DFT results

Q: What does r2SCAN give for GeTe₂O₆ (P2₁/c)?
A: The elastic constant (C46) is 8.5 GPa.

Q: What does Boltzmann equation in r2SCAN give for BeMg₂Si₃P₆ (I-42d) (temperature: 300)?
A: The mean lattice thermal conductivity in r2SCAN at 300 K is 22.3 W/(m K), the lattice thermal conductivity in its worst direction at 300 K by the Boltzmann equation in r2SCAN is 19.44 W/(m K), the ratio of the best direction's lattice thermal conductivity to the worst's at 300 K by the Boltzmann equation in r2SCAN is 1.22, the mean width of the phonons, as a share of their frequency, at 300 K by the Boltzmann equation in r2SCAN is 0.51 % and the share of the lattice thermal conductivity that is tunnelling between modes at 300 K by the Boltzmann equation in r2SCAN is 2.62 %.